Q: What does r²SCAN give for AgCu3Se2 (C2/m)?
A: The mean distance d_avg of the 20 nearest atoms from the Ag site is 3.532 Å.